ZnInGaTe<sub>2</sub>Se<sub>2</sub> [C2]
functional: r2SCAN
remark: signs depend on the cell's orientation
second-harmonic coefficient (d16): -72.7 pm/V
second-harmonic coefficient (d23): 47.0 pm/V
second-harmonic coefficient (d22): -8.24 pm/V
second-harmonic coefficient (d14): -2.74 pm/V